Crystal, Symmetry, Theory, Remark, Result
cubic Mo2Co, #225, MACE-MPA-0 (machine-learned potential), not the ground state, unit cell volume (12 atoms) 185.6 Å³
hexagonal Zr2TlB3, #187, r2SCAN, -, cell volume V (Z = 2) 165.0 Å³
K3Eu2TaO6, C2/m, PBE, -, volume of the conventional unit cell (24 atoms) 394.1 Å³
tetragonal BeZn4S5, #119, PBEsol, -, conventional cell volume (Z = 2) 362.9 Å³
BeZn2Te3, Cc, HSE06, -, unit cell volume (Z = 4) 637.6 Å³
orthorhombic YNbN2, #62, r2SCAN+SOC, -, cell volume V 201.5 Å³; number of formula units Z 4
tetragonal Sr3Al2O6, #139, PBEsol, -, unit cell volume 280.6 Å³; number of atoms in the cell 22; volume per atom 12.75 Å³
triclinic MnAsSe2S2, #2, rev-vdW-DF2, -, cell volume (12 atoms) 244.4 Å³